Task: estimate the r2SCAN meta-GGA result for YRbO2 (space group R-3m, #166).
Answer: cell volume V (hexagonal axes) 234.8 Å³ and number of atoms in the cell 12

Q: What does r²SCAN+rVV10 give for LaYRu (space group I4mm, #107)?
A: The unit cell volume is 161.3 Å³ and the number of atoms in the cell is 6.